With DFT-r2SCAN, we obtain for NaGaTe2 (I4/mcm) a magnetic moment per formula unit of 0.00 μB.

Calculations on Ca4HfZr3S12 (R3) with DFT-r2SCAN yield a magnetic moment per formula unit of 0.00 μB.

With DFT-HSE06, we obtain for Fe3Ir2PdNi6 (Pmm2) (remark: another spin order may be lower) a magnetic moment per formula unit of 17.14 μB.

With r2SCAN+rVV10, we obtain for Bi2GaTiVO9 (Cm) a magnetic moment per formula unit of 0.00 μB.

Calculations on TcFe4Al (P-1) with DFT-r2SCAN yield a magnetic moment per formula unit of 9.91 μB.

Calculations on Ta2Se5 (Pm) with r2SCAN+rVV10 yield a magnetic moment per formula unit of 0.02 μB.

With r2SCAN+U, we obtain for BiCo2F9 (C2) a magnetic moment per formula unit of 0.00 μB.

Calculations on Na2CrF4 (P21/c) with DFT-r2SCAN (remark: the magnetic order is undecided) yield a magnetic moment per formula unit of 4.00 μB.

With WC, we obtain for LiNiO2 (C2/m) (remark: other calculations of this phase find no net moment) a magnetic moment per formula unit of 1.0 μB.

Calculations on SrEuAl8 (Cmmm) with r2SCAN+D3(BJ) (remark: another spin order may be lower) yield a magnetic moment per formula unit of 6.94 μB.

With DFT-PBEsol, we obtain for ScNi2Si3 (I4/mmm) a magnetic moment per formula unit of 0.00 μB.

Calculations on PtSc2MoO6 (Cmmm) with DFT-r2SCAN yield a magnetic moment per formula unit of 0.00 μB.

Calculations on tungsten(IV) chloride (C2/m) with SCAN yield a magnetic moment per formula unit of 0.00 μB.

Calculations on sodium metaniobate (I4/m) with DFT-r2SCAN yield a magnetic moment per formula unit of 0.00 μB.

Calculations on Mg2ScMoO6 (C2/m) with AM05 (remark: another spin order may be lower) yield a magnetic moment per formula unit of 0.97 μB.

Calculations on AgLaSe (P4/nmm) with DFT-r2SCAN yield a magnetic moment per formula unit of 0.00 μB.

Calculations on SrCo2P2N (I4/mmm) with DFT-r2SCAN yield a magnetic moment per formula unit of 0.56 μB.

Calculations on Mn5Te8 (C2/m) with r2SCAN+rVV10 yield a magnetic moment per formula unit of 19.10 μB.

With DFT-r2SCAN, we obtain for Ta2RuAu (P4/mmm) (remark: the magnetic order is undecided) a magnetic moment per formula unit of 0.4 μB.

Calculations on Co6AgCu (C2/m) with WC (remark: another spin order may be lower) yield a magnetic moment per formula unit of 10.06 μB.

With DFT-HSE06, we obtain for GaAl3N4 (Pmn21) a magnetic moment per formula unit of 0.00 μB.

Calculations on ScHf4N5 (R-3m) with DFT-PBEsol yield a magnetic moment per formula unit of 0.00 μB.

With DFT-r2SCAN, we obtain for zinc antimonate (P-31m) a magnetic moment per formula unit of 0.00 μB.

With r2SCAN+rVV10, we obtain for LaZrSb (I4/mmm) a magnetic moment per formula unit of 0.00 μB.

With DFT-HSE06, we obtain for thorium oxide (Fm-3m) a magnetic moment per formula unit of 0.00 μB.

Calculations on Cs2LiAsO3 (P21/m) with DFT-r2SCAN yield a magnetic moment per formula unit of 0.00 μB.

With r2SCAN+rVV10, we obtain for AgCuCdSiS4 (I-4) a magnetic moment per formula unit of 0.00 μB.

Calculations on NbVBr6 (Fm-3m) with SCAN (remark: another spin order may be lower) yield a magnetic moment per formula unit of 1.98 μB.

With DFT-r2SCAN, we obtain for Ra2LaBiO6 (R3) a magnetic moment per formula unit of 0.00 μB.

Calculations on SrCr2Sb2 (P-3m1) with PBEsol+SOC (remark: another spin order may be lower) yield a magnetic moment per formula unit of 7.94 μB.

With DFT-r2SCAN, we obtain for MgWN2 (P63mc) a magnetic moment per formula unit of 0.00 μB.

Calculations on TiMnSn4 (P6222) with DFT-r2SCAN yield a magnetic moment per formula unit of 3.02 μB.